orthorhombic MgS (Pmmn) by DFT-r2SCAN => theoretical VBM–CBM gap 4.02 eV
hexagonal Hf4AuC2P (P-6m2) by PET-OMat-S (machine-learned potential) => lowest optical phonon frequency at Γ (imaginary shown as negative) 61.53 cm-1
hexagonal CeReH9 (P63/mmc) by DFT-r2SCAN => ratio of absorption cross-section to particle volume for a small sphere suspended in water at wavelengths of 400 to 700 nm 4.1 μm²/μm³, ratio of absorption cross-section to particle volume for a small sphere suspended in water at wavelengths of 700 to 1350 nm 10 μm²/μm³
chalcopyrite ZnSiAs2 (I-42d) by r2SCAN+SOC => depth of the split-off band below the valence-band maximum 0.28 eV, energy separation of the spin-split valence bands 4 meV, linear spin-splitting coefficient for holes 0.23 eV Å, spin splitting of the conduction band 0.00 meV
monoclinic C14H10Br2 (P21/c), at a pressure of 1 GPa by r2SCAN+D3(BJ) => theoretical VBM–CBM gap 3.60 eV
Cs2CuF4 (Cmce) by DFT-HSE06 => theoretical VBM–CBM gap 5.11 eV
hexagonal BaAl(BO3)F2 (P-62c) by DFT-r2SCAN => phonon cutoff frequency 1384 cm-1, highest zone-center longitudinal optical phonon frequency 1384 cm-1, ⟨ωph⟩ 453 cm-1, Debye temperature θD from the average phonon frequency 869 K, widest gap in the phonon density of states 270 cm-1, ZPE 84.2 meV/atom
Hg2NpO4 (P-1) by DFT-HSE06 => theoretical direct band gap 2.08 eV, theoretical SOC-corrected band gap 1.82 eV